Sr2SH2 (I4/mmm) by PET-MAD-S 1.6 (machine-learned potential) => unit cell volume 188.4 Å³, number of formula units Z 2
V3MoSi2Ge2 (Pmm2) by PET-OMAD-S (machine-learned potential) => unit cell volume 110.8 Å³, number of formula units Z 1
SnHPO3 (C2/m) by DFT (r2SCAN) => unit cell volume 395.8 Å³, number of atoms in the cell 24, volume per atom 16.49 Å³
HfPdGe (P4/nmm) by DFT (r2SCAN) => unit cell volume (6 atoms) 108.5 Å³
CsSn (Cmcm) by DFT (PBEsol) => unit cell volume (Z = 4) 380.5 Å³
Ti3Co3Ge2Si (P-6) by DFT (r2SCAN) => unit cell volume 119.1 Å³, number of formula units Z 1, volume per atom 13.24 Å³
InGaPAs (R3m) by PET-MAD-S 1.6 (machine-learned potential) => unit cell volume (hexagonal axes) 291.3 Å³, number of formula units Z 3
NaAlF4 (Cmcm) by DFT (r2SCAN) => unit cell volume (Z = 4) 281.8 Å³
Li2In2SiS6 (Cc) by PBE0 => unit cell volume 986.0 Å³, number of atoms in the cell 44, volume per atom 22.41 Å³
YPt5 (P6/mmm) by DFT (PBEsol) => unit cell volume (6 atoms) 106.4 Å³
SnCd3Se4 (I-42m) by hybrid DFT (HSE06) => unit cell volume 499.8 Å³, number of formula units Z 2
MnPtNi6 (P4/mmm) by PET-OMat-S (machine-learned potential) => unit cell volume 93.62 Å³, number of formula units Z 1
PtRhCu2 (R3m) by SevenNet-l3i5 (machine-learned potential) => unit cell volume (hexagonal axes) 164.1 Å³, number of atoms in the cell 12
InScPt2Ga2 (P-3m1) by r²SCAN-L => unit cell volume (6 atoms) 105.7 Å³
CdZn5S5Se (P3m1) by DFT (PBEsol) => unit cell volume (12 atoms) 247.7 Å³
Ti2TaN3 (Immm) by DFT (PBEsol) => unit cell volume 116.6 Å³, number of atoms in the cell 12
V3SeS (Cmcm) by BEEF-vdW => unit cell volume (Z = 4) 330.8 Å³
SnZrSi2O8 (I-4m2) by rigid-ion Morse (force field) => unit cell volume (24 atoms) 260.4 Å³
ZrTi3V8N4 (I4mm) by GFN1-xTB (tight binding) => unit cell volume 352.3 Å³, number of formula units Z 2
BaSrCa2Bi2O (I4mm) by BLYP => unit cell volume (Z = 2) 451.9 Å³
LaInSe3 (P21/m) by PET-OMAD-S (machine-learned potential) => unit cell volume 287.4 Å³, number of atoms in the cell 10
Ti3Rh2Cu (Cmmm) by DFT (r2SCAN) => unit cell volume 174.8 Å³, number of atoms in the cell 12, volume per atom 14.57 Å³
ScIn2Al (P4/mmm) by vdW-DF2 => unit cell volume (4 atoms) 92.98 Å³
Ti2TaNbC3 (Cm) by PET-OMat-S (machine-learned potential) => unit cell volume (14 atoms) 169.2 Å³, volume per atom 12.08 Å³
HfPd2P2 (P-3m1) by DFT (PBEsol) => unit cell volume (Z = 1) 79.92 Å³
Mg2Pb5S5Se2 (Cm) by PET-OMat-S (machine-learned potential) => unit cell volume (Z = 2) 707.5 Å³
MgAl (P4/mmm) by DFT (r2SCAN) => unit cell volume (Z = 1) 37.52 Å³
NiSeO4 (Cmcm) by r²SCAN+U => unit cell volume 280.6 Å³, number of atoms in the cell 24
MoV2C2 (R-3m) by AM05 => unit cell volume (hexagonal axes, Z = 3) 157.9 Å³
FeCoPt2Ni3 (P2/m) by MACE-MPA-0 (machine-learned potential) => unit cell volume (14 atoms) 180.0 Å³, volume per atom 12.86 Å³
Pt4Ga3Ge4 (R-3m) by DFT (r2SCAN) => unit cell volume (hexagonal axes, Z = 3) 571.6 Å³, volume per atom 17.32 Å³
InGaN2 (R3m) by GFN1-xTB (tight binding) => unit cell volume (hexagonal axes, 12 atoms) 179.2 Å³